When Si0.5Ge0.5/Si0.625Ge0.375 on Si(001) is calculated with HSE06 with spin–orbit coupling, the conduction band lineup (Si0.625Ge0.375 measured from Si0.5Ge0.5) is -0.054 eV, the valence band lineup (Si0.5Ge0.5 measured from Si0.625Ge0.375) is 0.129 eV, the theoretical bandgap of Si0.5Ge0.5 is 0.781 eV and the theoretical bandgap of Si0.625Ge0.375 is 0.856 eV.
We ran a dielectric-dependent hybrid with spin–orbit coupling on a LaScO3/SrZr0.5Ti0.5O3 heterostructure on LaScO3(001) (remark: this method failed a lab check: barrier for electrons) and found that its conduction band lineup (SrZr0.5Ti0.5O3 measured from LaScO3) is -1.750 eV.